Simulation summary

Formula, Symmetry, Method, "Resistivity × MFP, worst axis [×10⁻¹⁶ Ω m²]", Degree of spin polarization of the current [%]
ordered Zr0.5Ti1.5C, P-3m1, DFT (r2SCAN), 25.5, -10
SrEuTe2, R-3m, r2SCAN+rVV10, 884, 100